MoSSe (space group P63mc) by DFT-LDA → unit cell volume 108.3 Å³, number of formula units Z 2, volume per atom 18.05 Å³
nickel antimonide (NiSb) (space group Cmcm) by PW91 → unit cell volume (8 atoms) 143.1 Å³
Sn2S3Se (space group P-1) by r2SCAN+D3(BJ) → unit cell volume 290.1 Å³, number of atoms in the cell 12
Ag7Sn (space group Fm-3m) by GAM → unit cell volume 628.1 Å³, number of atoms in the cell 32, volume per atom 19.63 Å³
Sr2Au (space group Fm-3m) by HSE06 hybrid DFT → unit cell volume 462.3 Å³, number of formula units Z 4
In5GaP4Sb2 (space group Pm) by BEEF-vdW → unit cell volume (Z = 1) 348.1 Å³
Ca2SiAl (space group Cmcm) by HSE06 hybrid DFT → unit cell volume 375.5 Å³, number of atoms in the cell 16
Na2MnO3 (space group C2/m) by DFT (PBE) → unit cell volume (Z = 4) 256.1 Å³, volume per atom 10.67 Å³
W3Ir2Ni (space group P4/mmm) by r2SCAN meta-GGA → unit cell volume 85.92 Å³, number of atoms in the cell 6
Sc4AlC2Pb (space group P-6m2) by HSE06 hybrid DFT → unit cell volume 145.3 Å³, number of formula units Z 1
BaSrGe4Sb4 (space group P2/m) by DFT (PBEsol) → unit cell volume (10 atoms) 283.3 Å³
Rb2PtO2 (space group I4/mmm) by r2SCAN meta-GGA → unit cell volume 240.1 Å³, number of formula units Z 2
Ag8In3 (space group C2/m) by DFT (PBEsol) → unit cell volume 393.0 Å³, number of formula units Z 2
CsRbYInO4 (space group P2/m) by SevenNet-0 (machine-learned potential) → unit cell volume (Z = 1) 141.3 Å³, volume per atom 17.66 Å³
indium oxide (In2O3) (space group R-3) by r2SCAN+rVV10 → unit cell volume (hexagonal axes) 399.5 Å³, number of formula units Z 6
Ca6PAs3 (space group R-3m) by PET-MAD-S 1.6 (machine-learned potential) → unit cell volume (hexagonal axes) 953.7 Å³, number of atoms in the cell 30, volume per atom 31.79 Å³
Mn3Fe4(PO4)6 (space group P-1) by r2SCAN+U → unit cell volume (37 atoms) 421.4 Å³
lutetium tantalate (LuTaO4) (space group P-4m2) by DFT (PBE) (remark: doubtful) → unit cell volume 68.52 Å³, number of formula units Z 1, volume per atom 11.42 Å³
LiTiPtAl (space group F-43m) by r2SCAN meta-GGA → unit cell volume (16 atoms) 228.1 Å³
CuZrN2 (space group P3m1) by vdW-DF3-opt1 → unit cell volume 47.18 Å³, number of atoms in the cell 4
NiAg2CuO4 (space group P2/m) by DFT (PBEsol) (remark: doubtful) → unit cell volume (8 atoms) 90.95 Å³
Hg2Mn2S3Te (space group Pm) by DFT-LDA → unit cell volume (8 atoms) 168.2 Å³
BaSrLa2F10 (space group I4/mmm) by HSE06 hybrid DFT → unit cell volume (28 atoms) 423.2 Å³, volume per atom 15.12 Å³
Cu3VSe4 (space group P-43m) by r2SCAN meta-GGA → unit cell volume (8 atoms) 173.9 Å³